Crystal	Space group	Theory	Result
rhombohedral Pt1 Rh2 Se5	R-3m	r2SCAN+rVV10	volume of the unit cell (hexagonal axes) 489.4 Å³; number of atoms in the cell 24
BaPtNiAs2	I-4m2	r2SCAN+rVV10	volume of the unit cell (10 atoms) 211.4 Å³
CdBrCl	Pnma	r2SCAN+D4	volume of the unit cell (Z = 4) 320.4 Å³
triclinic Mo1 O7 Rh1 Ta1	P-1	r2SCAN+rVV10	volume of the unit cell 223.8 Å³; number of atoms in the cell 20